Simulation summary

Formula; Space group; System; Method; Remark; Result
tetragonal SnZn2SiAs4; I-4, tetragonal; hole carriers; r2SCAN + spin-orbit coupling; The undoped crystal's own electrons and holes change the coefficient by 10 μV/K or more up to 10¹⁸ per cm³ at 900 K, and the second set's often at heavier doping and lower temperature too. Those values hang on the gap, and on giving electrons and holes the same relaxation time. r2SCAN usually makes a gap too narrow. HSE06 gives these bands a gap of 1.31 eV; "maximum PF/τ at 300 K with a Seebeck coefficient of at least 100 μV/K in magnitude 8.1 ×10¹⁰ W/(m K² s); maximum PF/τ at 600 K with a Seebeck coefficient of at least 100 μV/K in magnitude 35 ×10¹⁰ W/(m K² s)"
tetragonal ordered Ba0.5Sr0.5O; P4/mmm, tetragonal; electron carriers; r2SCAN + spin-orbit coupling; -; "peak τ-scaled power factor σS²/τ at 300 K 11 ×10¹⁰ W/(m K² s); peak τ-scaled power factor σS²/τ at 600 K 30 ×10¹⁰ W/(m K² s); peak τ-scaled power factor σS²/τ at 900 K 54 ×10¹⁰ W/(m K² s)"
orthorhombic LiB6C; Amm2, orthorhombic; electron carriers; HSE06 + spin-orbit coupling; -; "peak τ-scaled power factor σS²/τ at 300 K 2.5 ×10¹⁰ W/(m K² s); peak τ-scaled power factor σS²/τ at 600 K 7.0 ×10¹⁰ W/(m K² s); peak τ-scaled power factor σS²/τ at 900 K 12 ×10¹⁰ W/(m K² s)"
Zn2SnGeN4; Pmn21; holes; HSE06 + spin-orbit coupling; -; "peak τ-scaled power factor σS²/τ at 300 K 7.7 ×10¹⁰ W/(m K² s); peak τ-scaled power factor σS²/τ at 600 K 28 ×10¹⁰ W/(m K² s); peak τ-scaled power factor σS²/τ at 900 K 54 ×10¹⁰ W/(m K² s)"
SrRh2B2; Fddd; holes; r2SCAN + spin-orbit coupling; The undoped crystal's own electrons and holes change the coefficient by 10 μV/K or more up to 10²¹ per cm³ at 300 K, up to 10²¹ at 600 K and up to 10²¹ at 900 K, and the second set's often at heavier doping and lower temperature too. Those values hang on the overlap, and on giving electrons and holes the same relaxation time. r2SCAN can close a real gap. HSE06 gives these bands no gap; "peak τ-scaled power factor σS²/τ at 300 K 3.4 ×10¹⁰ W/(m K² s); peak τ-scaled power factor σS²/τ at 600 K 9.9 ×10¹⁰ W/(m K² s); peak τ-scaled power factor σS²/τ at 900 K 13 ×10¹⁰ W/(m K² s)"
rhombohedral SnBi2Se4; R-3m, rhombohedral; hole carriers; HSE06 + spin-orbit coupling; -; "peak τ-scaled power factor σS²/τ at 300 K 37 ×10¹⁰ W/(m K² s); peak τ-scaled power factor σS²/τ at 600 K 79 ×10¹⁰ W/(m K² s); peak τ-scaled power factor σS²/τ at 900 K 93 ×10¹⁰ W/(m K² s)"
orthorhombic AgK2Sb; Cmcm, orthorhombic; electron carriers; r2SCAN + spin-orbit coupling; -; "peak τ-scaled power factor σS²/τ at 300 K 8.2 ×10¹⁰ W/(m K² s); peak τ-scaled power factor σS²/τ at 600 K 24 ×10¹⁰ W/(m K² s); peak τ-scaled power factor σS²/τ at 900 K 43 ×10¹⁰ W/(m K² s)"
tetragonal HgMgSi2As4; I-4, tetragonal; hole carriers; HSE06 + spin-orbit coupling; -; "peak τ-scaled power factor σS²/τ at 300 K 20 ×10¹⁰ W/(m K² s); peak τ-scaled power factor σS²/τ at 600 K 48 ×10¹⁰ W/(m K² s); peak τ-scaled power factor σS²/τ at 900 K 65 ×10¹⁰ W/(m K² s)"